First-principles data

With r2SCAN meta-GGA, we obtain for the Cd2BiK3O6(131) surface in #12 an energy change upon NH3 adsorption on a metal or metalloid ion of -0.53 eV.